First-principles data

Q: What does r2SCAN+SOC give for the Pt-Au compound PtAu5 (Cmmm, No. 65)?
A: The unit cell volume is 203.7 Å³ and the number of formula units Z is 2.

Q: What does GGA-PBEsol give for GeO6SiSn2 (R3, No. 146)?
A: The unit-cell volume (hexagonal axes) is 424.1 Å³, the number of formula units Z is 3 and the volume per atom is 14.14 Å³.

Q: What does r²SCAN give for the Ca-Ni-Ga compound CaNi2Ga (P6_3/mmc, No. 194)?
A: The unit cell volume is 142.0 Å³ and the number of atoms in the cell is 8.

Q: What does r²SCAN give for Cs2Mo3O12Se (P6_3, No. 173)?
A: The cell volume V is 583.2 Å³, the number of atoms in the cell is 36 and the volume per atom is 16.20 Å³.

Q: What does MACE-MPA-0 (machine-learned potential) give for the W-Pd compound WPd4 (I4/mmm, No. 139)?
A: The unit cell volume (Z = 2) is 154.4 Å³.

Task: estimate the HSE06 result for FrCs4HBr4 (I4/m).
Answer: unit cell volume (Z = 2) 950.6 Å³

Q: What does PET-OMat-S (machine-learned potential) give for the Fe-Co compound FeCo3 (Pmmm, No. 47)?
A: The conventional cell volume (4 atoms) is 44.30 Å³.

Q: What does AM05 give for ZnCo3Al2 (P4/mmm)?
A: The volume of the conventional unit cell is 67.40 Å³ and the number of atoms in the cell is 6.

Q: What does r²SCAN give for In2N4SiZn (Pc, No. 7)?
A: The volume of the unit cell (16 atoms) is 202.7 Å³ and the volume per atom is 12.67 Å³.

Q: What does r²SCAN give for KLuP2S6 (Fdd2)?
A: The cell volume is 2366 Å³ and the number of atoms in the cell is 80.

Q: What does GGA-PBEsol give for W4Al2CN (P-3m1)?
A: The volume of the conventional unit cell (Z = 1) is 102.4 Å³.

Q: What does r²SCAN give for Fe2GeNTb (Cmcm, No. 63)?
A: The unit cell volume (Z = 4) is 283.0 Å³.

Q: What does GGA-PBEsol give for the Ta-W-Co-Ni compound TaWCo3Ni3 (Amm2, No. 38)?
A: The volume of the conventional unit cell is 183.6 Å³ and the number of formula units Z is 2.

Task: estimate the PBE+D3 result for MgZn2O3 (magnesium zinc oxide) (Cm, No. 8).
Answer: unit cell volume (Z = 4) 291.8 Å³

Q: What does revTPSS give for Hf2BBi2 (P-3m1)?
A: The volume of the unit cell (Z = 1) is 113.6 Å³.

Task: estimate the r²SCAN result for In2SbTe (P4/mmm, No. 123).
Answer: unit cell volume 116.1 Å³, number of formula units Z 1 and volume per atom 29.02 Å³